crystal, space group, system, functional, result, measured
C2CuK2O6, "Fdd2, orthorhombic", -, DFT (r2SCAN), bulk modulus 39 GPa, -
MAB phase Mn2AlB2, Cmmm, -, DFT (r2SCAN), mean Bader atomic volume of manganese 11.1 Å3; mean Bader atomic volume of aluminum 7.6 Å3; mean Bader atomic volume of boron 9.1 Å3, -
H6Ir2MgTh, "R-3m, rhombohedral", -, hybrid DFT (HSE06), theoretical lowest direct bandgap 1.94 eV; theoretical electronic band gap Eg with SOC included 0.73 eV; theoretical lowest direct energy gap with spin–orbit effects 1.49 eV, -
Ba2O5Ti2, "P4/mmm, tetragonal", -, r2SCAN+U, magnetic moment 0.0 Bohr magnetons per atom, -
Al3CuZr2, "P63/mmc, hexagonal", -, DFT (r2SCAN), theoretical energy gap 0.0 eV, -
CsGe4Li12Na3O16, "I4/m, tetragonal", -, r2SCAN shifted to the HSE06 gap, RI (long-wavelength limit) 1.65; optical dielectric constant 2.74; index of refraction n for 589 nm light 1.67; Δn(λ → ∞) 0.002; birefringence at 589 nm 0.003; Abbe number (νd) 51, -
ClHNa2O, "P21/m, monoclinic", -, r2SCAN shifted to the HSE06 gap, "refractive index for 589 nm light polarised parallel to the b-axis 1.54; refractive index (589 nm, 4° from c) 1.54; refractive index at 589 nm nearly normal to the bc plane 1.56", -
c-BN, -, "(110) surface, terminated by BN over BN, from the bulk band edges", hybrid DFT (HSE06), surface EA 2.0 eV, "BN (cubic, F-43m): surface electron affinity = -0.3 eV"